{"formula": "C2H3N3S", "sg": "P21/c", "xc": "r2SCAN+rVV10", "S 3p PDOS per atom integrated over occupied states": 3.9, "VBM-referenced center of mass of the occupied S 3p partial DOS [eV]": -3.70}
{"formula": "La14YZr", "sg": "P4/mmm", "xc": "DFT (r2SCAN)", "Zr 4d PDOS per atom integrated over occupied states": 2.8, "occupied Zr 4d band centre relative to E_F [eV]": -0.82}
{"formula": "GdPdZn", "sg": "P-62m", "xc": "DFT (r2SCAN)", "Zn 3d PDOS per atom integrated over occupied states": 10, "occupied Zn 3d band centre relative to E_F [eV]": -7.24}
{"formula": "Ti3Rh2Zn", "sg": "P-3m1", "xc": "DFT (r2SCAN)", "Ti 3d PDOS per atom integrated over occupied states": 2.9, "occupied Ti 3d band centre relative to E_F [eV]": -2.13, "Rh 4d PDOS per atom integrated over occupied states": 8.3, "occupied Rh 4d band centre relative to E_F [eV]": -3.35, "Zn 3d PDOS per atom integrated over occupied states": 9.9, "occupied Zn 3d band centre relative to E_F [eV]": -7.52}
{"formula": "Hf6RhSb2", "sg": "P-62m", "xc": "DFT (r2SCAN)", "Sb 5p PDOS per atom integrated over occupied states": 3.6, "occupied Sb 5p band centre relative to E_F [eV]": -3.97}
{"formula": "Tl2GeF4", "sg": "Fmm2", "xc": "DFT (r2SCAN)", "Tl 6s PDOS per atom integrated over occupied states": 1.9, "VBM-referenced center of mass of the occupied Tl 6s partial DOS [eV]": -3.09, "Tl 6p PDOS per atom integrated over occupied states": 0.5, "VBM-referenced center of mass of the occupied Tl 6p partial DOS [eV]": -3.38, "Ge 4s PDOS per atom integrated over occupied states": 1.5, "VBM-referenced center of mass of the occupied Ge 4s partial DOS [eV]": -4.38}
{"formula": "B4 MgSe", "xc": "r2SCAN+rVV10", "Se 4p PDOS per atom integrated over occupied states": 5.4, "VBM-referenced center of mass of the occupied Se 4p partial DOS [eV]": -1.40}
{"formula": "Fr2KAm2Si4O14", "sg": "Cmmm", "xc": "DFT (r2SCAN)", "Si 3p PDOS per atom integrated over occupied states": 0.9, "occupied Si 3p band centre relative to E_F [eV]": -5.66, "O 2p PDOS per atom integrated over occupied states": 5.0, "occupied O 2p band centre relative to E_F [eV]": -3.59}
{"formula": "BaSr7Ti8O24", "sg": "Pm-3m", "xc": "DFT (r2SCAN)", "Ba 5p PDOS per atom integrated over occupied states": 5.9, "VBM-referenced center of mass of the occupied Ba 5p partial DOS [eV]": -10.17, "Ti 3d PDOS per atom integrated over occupied states": 2.0, "VBM-referenced center of mass of the occupied Ti 3d partial DOS [eV]": -3.34, "O 2p PDOS per atom integrated over occupied states": 5.1, "VBM-referenced center of mass of the occupied O 2p partial DOS [eV]": -2.26}
{"formula": "Ca2LaPd", "sg": "Pnma", "xc": "DFT (r2SCAN)", "La 5d PDOS per atom integrated over occupied states": 2.5, "occupied La 5d band centre relative to E_F [eV]": -1.26, "La 4f PDOS per atom integrated over occupied states": 0.1, "occupied La 4f band centre relative to E_F [eV]": -2.05, "Pd 4d PDOS per atom integrated over occupied states": 9.4, "occupied Pd 4d band centre relative to E_F [eV]": -3.34}
{"formula": "Ti2InB2", "sg": "Cmmm", "xc": "DFT (r2SCAN)", "Ti 3d PDOS per atom integrated over occupied states": 2.9, "occupied Ti 3d band centre relative to E_F [eV]": -2.45, "In 5s PDOS per atom integrated over occupied states": 1.0, "occupied In 5s band centre relative to E_F [eV]": -6.98, "In 5p PDOS per atom integrated over occupied states": 2.3, "occupied In 5p band centre relative to E_F [eV]": -3.75}
{"formula": "Ca2YSe3", "sg": "P-3m1", "xc": "r2SCAN+rVV10", "Y 4d PDOS per atom integrated over occupied states": 2.1, "Se 4p PDOS per atom integrated over occupied states": 5.1, "occupied Se 4p band centre relative to E_F [eV]": -4.59}
{"formula": "V2Fe2Co", "sg": "Cmcm", "xc": "DFT (r2SCAN)", "V 3d PDOS per atom integrated over occupied states": 4.0, "occupied V 3d band centre relative to E_F [eV]": -2.35, "Fe 3d PDOS per atom integrated over occupied states": 6.7, "occupied Fe 3d band centre relative to E_F [eV]": -2.84, "Co 3d PDOS per atom integrated over occupied states": 7.7, "occupied Co 3d band centre relative to E_F [eV]": -3.13}
{"formula": "Ni2ZnSn", "sg": "Fm-3m", "xc": "DFT (r2SCAN)", "Ni 3d PDOS per atom integrated over occupied states": 9.1, "occupied Ni 3d band centre relative to E_F [eV]": -1.96, "Zn 3d PDOS per atom integrated over occupied states": 10, "occupied Zn 3d band centre relative to E_F [eV]": -7.77, "Sn 5s PDOS per atom integrated over occupied states": 1.5, "occupied Sn 5s band centre relative to E_F [eV]": -8.85}
{"formula": "Ni8Ge2Sb", "sg": "C2/m", "xc": "DFT (r2SCAN)", "Sb 5s PDOS per atom integrated over occupied states": 1.6, "occupied Sb 5s band centre relative to E_F [eV]": -10.98, "Sb 5p PDOS per atom integrated over occupied states": 3.6, "occupied Sb 5p band centre relative to E_F [eV]": -5.12}
{"formula": "Hf6In2S", "sg": "Fm-3m", "xc": "DFT (r2SCAN)", "S 3p PDOS per atom integrated over occupied states": 4.3, "VBM-referenced center of mass of the occupied S 3p partial DOS [eV]": -6.30}
{"formula": "YbTcRhSi2", "sg": "I-4m2", "xc": "DFT (r2SCAN)", "Rh 4d PDOS per atom integrated over occupied states": 8.4, "occupied Rh 4d band centre relative to E_F [eV]": -3.01, "Si 3p PDOS per atom integrated over occupied states": 2.7, "occupied Si 3p band centre relative to E_F [eV]": -3.51}
{"formula": "V3P", "sg": "P42/n", "xc": "DFT (r2SCAN)", "V 3d PDOS per atom integrated over occupied states": 4.0, "occupied V 3d band centre relative to E_F [eV]": -1.84, "P 3p PDOS per atom integrated over occupied states": 3.8, "occupied P 3p band centre relative to E_F [eV]": -5.10}
{"formula": "BiCu2AlSe4", "sg": "I-42m", "xc": "r2SCAN+rVV10", "Se 4p PDOS per atom integrated over occupied states": 4.7, "VBM-referenced center of mass of the occupied Se 4p partial DOS [eV]": -3.67}
{"formula": "Ta2Pd5Pt5", "sg": "C2/m", "xc": "DFT (r2SCAN)", "Ta 5d PDOS per atom integrated over occupied states": 3.7, "occupied Ta 5d band centre relative to E_F [eV]": -3.75, "Pd 4d PDOS per atom integrated over occupied states": 9.3, "occupied Pd 4d band centre relative to E_F [eV]": -3.10, "Pt 5d PDOS per atom integrated over occupied states": 8.9, "occupied Pt 5d band centre relative to E_F [eV]": -3.63}
{"formula": "Y3RhIr2", "sg": "Cmmm", "xc": "DFT (r2SCAN)", "Y 4d PDOS per atom integrated over occupied states": 2.1, "occupied Y 4d band centre relative to E_F [eV]": -2.77, "Rh 4d PDOS per atom integrated over occupied states": 8.4, "occupied Rh 4d band centre relative to E_F [eV]": -2.40, "Ir 5d PDOS per atom integrated over occupied states": 8.1, "occupied Ir 5d band centre relative to E_F [eV]": -2.59}
{"formula": "La2RuCu", "sg": "Amm2", "xc": "DFT (r2SCAN)", "La 5d PDOS per atom integrated over occupied states": 2.2, "occupied La 5d band centre relative to E_F [eV]": -1.97, "La 4f PDOS per atom integrated over occupied states": 0.2, "occupied La 4f band centre relative to E_F [eV]": -1.49, "Ru 4d PDOS per atom integrated over occupied states": 7.5, "occupied Ru 4d band centre relative to E_F [eV]": -1.60}
{"formula": "RbMn2Ti2O7", "sg": "Imm2", "xc": "r2SCAN+U", "O 2p PDOS per atom integrated over occupied states": 5.0, "occupied O 2p band centre relative to E_F [eV]": -4.54}
{"formula": "Ti2Ta2C3", "sg": "C2/m", "xc": "DFT (r2SCAN)", "Ti 3d PDOS per atom integrated over occupied states": 2.8, "occupied Ti 3d band centre relative to E_F [eV]": -3.00, "Ta 5d PDOS per atom integrated over occupied states": 3.8, "C 2p PDOS per atom integrated over occupied states": 3.3, "occupied C 2p band centre relative to E_F [eV]": -4.10}